Q: What does DFT (r2SCAN) give for MgSnSi2O7 (C2)?
A: The volume of the conventional unit cell (Z = 2) is 247.6 Å³ and the volume per atom is 11.26 Å³.

Task: estimate the DFT (r2SCAN) result for AuAg2 (C2/m).
Answer: unit cell volume 103.9 Å³ and number of formula units Z 2

Task: estimate the DFT (r2SCAN) result for BaKAuF6 (C2).
Answer: volume of the conventional unit cell (18 atoms) 345.1 Å³

Q: What does DFT (r2SCAN) give for Cu2MnAlSe4 (I-4)?
A: The volume of the conventional unit cell (Z = 2) is 352.2 Å³.

Q: What does optB86b-vdW give for VNbMoP3 (R3)?
A: The unit cell volume (hexagonal axes) is 263.0 Å³, the number of formula units Z is 3 and the volume per atom is 14.61 Å³.

Task: estimate the DFT (r2SCAN) result for ZnBe4O5 (Cmc21).
Answer: unit-cell volume 307.2 Å³ and number of atoms in the cell 40

Q: What does DFT-PBEsol give for Ti3FeIr2 (P4/mmm)?
A: The unit cell volume (6 atoms) is 83.34 Å³.

Task: estimate the MS2 result for Pr3Ga3Ge2O10S3 (P-62c).
Answer: unit cell volume 650.6 Å³ and number of formula units Z 2

Task: estimate the DFT (r2SCAN) result for Mn2AlGe (P4/mmm).
Answer: volume of the conventional unit cell (4 atoms) 55.24 Å³

Task: estimate the MACE-MPA-0 (machine-learned potential) result for Ca2PbO4 (Pbam).
Answer: unit cell volume (14 atoms) 200.3 Å³ and volume per atom 14.31 Å³

Q: What does DFT-PBEsol give for Ba6Ni5O15 (R32)?
A: The volume of the unit cell (hexagonal axes, Z = 3) is 1058 Å³.

Q: What does PET-OMAD-S+D3(BJ) (machine-learned potential) give for 3R-YCuO2?
A: The unit cell volume (hexagonal axes) is 177.0 Å³, the number of formula units Z is 3 and the volume per atom is 14.75 Å³.

Q: What does MACE-MPA-0 (machine-learned potential) give for MnPdNi6 (P4/mmm)?
A: The unit cell volume is 94.22 Å³ and the number of formula units Z is 1.

Task: estimate the DFT (r2SCAN) result for HoGaO3 (Pnma).
Answer: unit cell volume (Z = 4) 216.8 Å³ and volume per atom 10.84 Å³

Task: estimate the DFT (LDA) result for α-beryllium chloride.
Answer: volume of the conventional unit cell 242.5 Å³ and number of formula units Z 4

Q: What does DFT (r2SCAN) give for SrLa12Ni6 (Im-3)?
A: The volume of the unit cell (Z = 2) is 1149 Å³.